DFT results

DFT (r2SCAN) predicts that Sc2IrPdAl4 [Amm2, No. 38] has a R at λ = 450 nm of 46 %, a R at λ = 550 nm of 52 %, a R at λ = 633 nm of 55 % and a R at λ = 650 nm of 56 %.